Simulation summary

Ca3MoO6 (R3, rhombohedral); r²SCAN+rVV10; unit cell volume (hexagonal axes, 30 atoms) 393.6 Å³
RbIF (I4/mmm, tetragonal); GGA-PBEsol; unit cell volume 355.9 Å³; number of atoms in the cell 12; volume per atom 29.66 Å³
Cs2LiInCl6 (Fm-3m); r²SCAN; unit cell volume 1101 Å³; number of atoms in the cell 40
CaAg3Ga2 (Cmmm, orthorhombic); r²SCAN+SOC; unit cell volume 233.8 Å³; number of atoms in the cell 12
CoPt2Al4 (R-3m, rhombohedral); r²SCAN; unit cell volume (hexagonal axes, 21 atoms) 307.7 Å³
Ge2HfTiO6 (Pmm2, orthorhombic); SevenNet-0 (machine-learned potential); unit cell volume 133.2 Å³; number of atoms in the cell 10; volume per atom 13.32 Å³
LiCaZrAu (F-43m, cubic); PET-OMAD-S+D3(BJ) (machine-learned potential); unit cell volume 311.5 Å³; number of formula units Z 4
Ti6O (P-31m, trigonal); r²SCAN; unit cell volume (Z = 1) 106.6 Å³; volume per atom 15.23 Å³
GeSiO4 (C2); SevenNet-l3i5 (machine-learned potential); unit cell volume 391.4 Å³; number of formula units Z 4
TaSi (Pnma, orthorhombic); HSE; unit cell volume 121.1 Å³; number of formula units Z 4
CaCu3S3 (R-3); r²SCAN; unit cell volume (hexagonal axes) 750.5 Å³; number of atoms in the cell 42; volume per atom 17.87 Å³
Sr4SbTe2Cl (I4/mmm, tetragonal); PET-MAD-S 1.6 (machine-learned potential); unit cell volume (16 atoms) 581.3 Å³